At the r2SCAN meta-GGA level, orthorhombic trimanganese silicide (Pmmn) (remark: metallic, and in good metals electrons carry most of the heat) shows a bulk modulus divided by modulus of rigidity of 1.51, a longitudinal speed of sound of 5.75 km/s, a speed of sound (transverse waves) of 3.41 km/s, a mean acoustic wave velocity of 3.78 km/s, a Debye temperature of 485 K and a κ$_L$,min of 1.3 W m⁻¹ K⁻¹.